Computed values

cubic lanthanum oxide; r2SCAN+rVV10; net moment: 0.00 μB per atom
lanthanum silver tin oxide La4AgSnO [Cmcm]; r2SCAN; computed band gap with spin-orbit coupling: 0.00 eV
C7H7N2NdO8 [P-1]; r2SCAN+rVV10; electrons per atom (filled shells, N 2p): 3.5; band centre from the valence band top (filled shells, N 2p): -4.00 eV; electrons per atom (filled shells, H 1s): 0.5; band centre from the valence band top (filled shells, H 1s): -6.09 eV
intermetallic UTi2 [Fd-3m]; LDA (remark: without LO-TO splitting); top optical phonon: 305 cm⁻¹